Computed values

DFT (r2SCAN) predicts that skutterudite BaFe<sub>4</sub>Sb<sub>12</sub> has a magnetic moment of 0.00 μB per formula unit.